First-principles data

MACE-MPA-0 (machine-learned potential) run on Cd5 Sc4 Ta1 [P4/mmm] finished: enthalpy of formation = -0.10 eV per atom
DFT-r2SCAN run on B1 Pt2 [Pnnm] finished: enthalpy of formation = -0.29 eV per atom
SevenNet-l3i5 (machine-learned potential) run on Cs5HF4 [C2/m] finished: enthalpy of formation = -2.16 eV per atom
DFT-PBEsol run on V3Mo2Rh [P4/mmm] finished: enthalpy of formation = -0.20 eV per atom
DFT-r2SCAN run on BaYSi2 [Cmcm] finished: enthalpy of formation = -0.67 eV per atom
DFT-r2SCAN run on Co3 Ga13 Rb2 [Pmma] finished: enthalpy of formation = -0.16 eV per atom
DFT-r2SCAN run on alpha-Pt12Si5 finished: enthalpy of formation = -0.61 eV per atom
r2SCAN+rVV10 run on ordered MgTe0.25S0.75 [R3m] finished: enthalpy of formation = -1.44 eV per atom
DFT-r2SCAN run on Sr3Fe2SnO9 [P-3m1] (remark: doubtful: it includes the strain energy of another functional's geometry) finished: enthalpy of formation = -2.32 eV per atom
DFT-r2SCAN run on Au1 Ni2 Zn1 [P4/mmm] finished: enthalpy of formation = -0.09 eV per atom
r2SCAN+U run on Cl8 Na2 Np1 Pu1 [P2/m] finished: enthalpy of formation = -2.29 eV per atom
DFT (LDA) run on Sn1 Ta2 [P63/mmc] finished: enthalpy of formation = 0.12 eV per atom
LAK run on As7 Ca5 P1 [Cm] (remark: doubtful: it includes the strain energy of another functional's geometry) finished: enthalpy of formation = -0.91 eV per atom
RPA@r2SCAN run on B1 Ni2 [I4/mcm] finished: enthalpy of formation = -0.22 eV per atom; vs experimental value: formation enthalpy = -0.22 eV/atom (tetragonal, 298 K)
DFT (LDA) run on Ba1 Ca1 Cu2 P2 [P-3m1] finished: enthalpy of formation = -0.87 eV per atom
DFT-PBEsol run on Co2 Ga3 Ti3 [P-62m] finished: enthalpy of formation = -0.54 eV per atom